{"compound": "patronite VS4", "space_group": "C2/c", "system": "(010) slab, terminated by S over 2 S, from the bulk band edges", "method": "r2SCAN+rVV10", "CBM depth below vacuum [eV]": 3.68}
{"compound": "claudetite II (As2O3)", "space_group": "P21/c", "system": "(001) surface, ending in AsO over AsO and O, from the bulk band edges", "method": "r2SCAN+rVV10", "CBM depth below vacuum [eV]": 2.45}
{"compound": "monoclinic Sr3Ti2VO9", "space_group": "C2/m", "system": "(100) slab, terminated by a half-occupied layer of O over SrTi, from the bulk band edges", "method": "r2SCAN+U", "CBM depth below vacuum [eV]": 4.69}
{"compound": "tetragonal NiTaO4", "space_group": "I41md", "system": "(110) slab, film thickness 9.3 Å", "method": "r2SCAN+rVV10", "CBM depth below vacuum [eV]": 7.02}